Pd2BiTe (P-6m2); r2SCAN meta-GGA; unit cell volume (4 atoms): 88.84 Å³
MgZn₂O₃ (Cm); MACE-MPA-0 (machine-learned potential); unit cell volume (Z = 4): 295.5 Å³
V₁₀NbW (P2/m); r2SCAN meta-GGA; volume of the conventional unit cell (12 atoms): 166.8 Å³; volume per atom: 13.90 Å³
rock-salt silver fluoride; PET-MAD-S 1.6 (machine-learned potential); unit cell volume: 119.3 Å³; number of atoms in the cell: 8
CdGeSi2O7 (C2); revPBE; cell volume (22 atoms): 253.3 Å³
Fe₂GeO₅ (Cc); r2SCAN meta-GGA; volume of the conventional unit cell (Z = 4): 322.6 Å³
Y2Co12B7 (P-6); r2SCAN meta-GGA; unit-cell volume (21 atoms): 206.4 Å³
Al₄P₃Sb (P3m1); GFN1-xTB (tight binding); conventional cell volume: 177.5 Å³; number of formula units Z: 1
HfVH₃ (Cmcm); MACE-MPA-0 (machine-learned potential); unit cell volume (Z = 4): 170.7 Å³
Rh₂PdZn₃ (P4/mmm); GGA-PBEsol; cell volume V (Z = 1): 79.79 Å³; volume per atom: 13.30 Å³
Hf₄Fe₃Rh (P4/mmm); HSE12s (remark: doubtful); cell volume: 142.0 Å³; number of atoms in the cell: 8
CrS (Cmcm); r2SCAN meta-GGA; unit cell volume (Z = 4): 139.8 Å³
NbW (Fd3̄m); PBEsol+SOC; unit cell volume: 262.9 Å³; number of atoms in the cell: 16
Pb₂TiO₄ (Fmm2); r2SCAN+rVV10; conventional cell volume: 401.0 Å³; number of atoms in the cell: 28; volume per atom: 14.32 Å³
YLuTa₂O₈ (I4̄); GGA-PBEsol; cell volume V: 286.0 Å³; number of formula units Z: 2
LiS (lithium disulfide) (P6₃/mmc); GGA-PBEsol; unit cell volume (8 atoms): 126.5 Å³; volume per atom: 15.81 Å³
SrLaRu₂Ge₂ (P4mm); r2SCAN meta-GGA; volume of the unit cell (6 atoms): 136.6 Å³
WPt2Co (Ama2); GGA-PBEsol; cell volume (16 atoms): 223.0 Å³
Ta₂Mo₃ (I4/mmm); SevenNet-0 (machine-learned potential); unit cell volume: 167.8 Å³; number of formula units Z: 2
CaCdAg4S4 (C2/m); HSE06 hybrid DFT; unit cell volume: 410.0 Å³; number of formula units Z: 2
SnIn (Imma); GGA-PBEsol; cell volume (Z = 8): 412.2 Å³; volume per atom: 25.76 Å³
TiGe₃N₅ (R3m); r2SCAN meta-GGA; unit-cell volume (hexagonal axes): 295.9 Å³; number of atoms in the cell: 27
NbNi (R-3m); PET-OMat-S (machine-learned potential); conventional cell volume (hexagonal axes): 89.47 Å³; number of formula units Z: 3
Mn₃Fe₂Cr(PO₄)₆ (P1); r2SCAN+U; volume of the unit cell (Z = 1): 425.2 Å³